Simulation summary

isotropic Eliashberg theory in r²SCAN predicts that RbKBaCu in P-3m1 (spin-orbit: if heavy) has a Tc from the isotropic Eliashberg equations using r2SCAN with any SOC correction applied of 0.0 K.
isotropic Eliashberg theory in r²SCAN gives hexagonal Li2Nb3O6 (lithium niobium oxide) in #193 (spin-orbit: if heavy) a Tc from the isotropic Eliashberg equations using r2SCAN with any SOC correction applied of 8.5 K.